Ir5InGa4 in P4/mmm, No. 123 / r2SCAN / number of 4s electrons per gallium atom in filled states: 1.0 / barycentre of the filled part of the Ga 4s band referenced to the Fermi energy: -8.57 eV / number of 4p electrons per gallium atom in filled states: 2.2 / barycentre of the filled part of the Ga 4p band referenced to the Fermi energy: -5.39 eV
Ba2Pt3AgSi4 in P-4m2, No. 115 / r2SCAN / number of 5p electrons per barium atom in filled states: 6.0 / barycentre of the filled part of the Ba 5p band referenced to the Fermi energy: -12.87 eV / number of 5d electrons per platinum atom in filled states: 9.0 / barycentre of the filled part of the Pt 5d band referenced to the Fermi energy: -3.73 eV / number of 4d electrons per silver atom in filled states: 9.7 / barycentre of the filled part of the Ag 4d band referenced to the Fermi energy: -5.48 eV
Y3PdO in Cmcm, No. 63 / r2SCAN / number of 4d electrons per yttrium atom in filled states: 1.9 / barycentre of the filled part of the Y 4d band referenced to the Fermi energy: -1.93 eV / number of 4d electrons per palladium atom in filled states: 9.2 / barycentre of the filled part of the Pd 4d band referenced to the Fermi energy: -3.49 eV / number of 2p electrons per oxygen atom in filled states: 4.9 / barycentre of the filled part of the O 2p band referenced to the Fermi energy: -5.70 eV
LaSn2Bi3 in Pmc21, No. 26 / r²SCAN+rVV10 / number of 5p electrons per tin atom in filled states: 2.3 / number of 6s electrons per bismuth atom in filled states: 1.7 / barycentre of the filled part of the Bi 6s band referenced to the Fermi energy: -10.83 eV / number of 6p electrons per bismuth atom in filled states: 3.3 / barycentre of the filled part of the Bi 6p band referenced to the Fermi energy: -2.33 eV
FeCoGa2 in I4/mmm, No. 139 / r2SCAN / number of 4p electrons per gallium atom in filled states: 2.4 / barycentre of the filled part of the Ga 4p band referenced to the Fermi energy: -4.69 eV
La3Rh4Si4 in I-43m / r2SCAN / number of 3p electrons per silicon atom in filled states: 2.7 / barycentre of the filled part of the Si 3p band referenced to the Fermi energy: -3.50 eV
CsTl2LaF6 in R3, No. 146 / r2SCAN / number of 5d electrons per lanthanum atom in filled states: 1.0 / occupied La 5d band center relative to the valence band maximum: -2.76 eV / number of 4f electrons per lanthanum atom in filled states: 0.2 / occupied La 4f band center relative to the valence band maximum: -1.99 eV / number of 2p electrons per fluorine atom in filled states: 5.6 / occupied F 2p band center relative to the valence band maximum: -2.10 eV
post-perovskite NaCoF3 / r²SCAN+U / number of 3d electrons per cobalt atom in filled states: 7.1 / occupied Co 3d band center relative to the valence band maximum: -2.22 eV / number of 2p electrons per fluorine atom in filled states: 5.8 / occupied F 2p band center relative to the valence band maximum: -3.87 eV
Ni6Ga5 in C2/m, No. 12 / r2SCAN / number of 3d electrons per nickel atom in filled states: 8.9 / barycentre of the filled part of the Ni 3d band referenced to the Fermi energy: -2.01 eV / number of 4s electrons per gallium atom in filled states: 1.2 / barycentre of the filled part of the Ga 4s band referenced to the Fermi energy: -7.01 eV / number of 4p electrons per gallium atom in filled states: 2.3 / barycentre of the filled part of the Ga 4p band referenced to the Fermi energy: -4.21 eV
Zr2GaBi3 in P-4m2, No. 115 / r2SCAN / number of 4d electrons per zirconium atom in filled states: 3.1 / barycentre of the filled part of the Zr 4d band referenced to the Fermi energy: -1.75 eV / number of 4s electrons per gallium atom in filled states: 1.3 / barycentre of the filled part of the Ga 4s band referenced to the Fermi energy: -5.98 eV / number of 4p electrons per gallium atom in filled states: 2.2 / number of 6s electrons per bismuth atom in filled states: 1.7
La3Pt2Au4 in C2/m, No. 12 / r2SCAN / number of 5d electrons per lanthanum atom in filled states: 2.1 / barycentre of the filled part of the La 5d band referenced to the Fermi energy: -3.05 eV / number of 4f electrons per lanthanum atom in filled states: 0.2 / barycentre of the filled part of the La 4f band referenced to the Fermi energy: -2.61 eV / number of 5d electrons per platinum atom in filled states: 9.0 / barycentre of the filled part of the Pt 5d band referenced to the Fermi energy: -3.13 eV
zirconium disulphide in P63/mmc, No. 194 / r²SCAN+rVV10 / number of 4d electrons per zirconium atom in filled states: 2.6 / number of 3p electrons per sulfur atom in filled states: 4.6 / occupied S 3p band center relative to the valence band maximum: -2.30 eV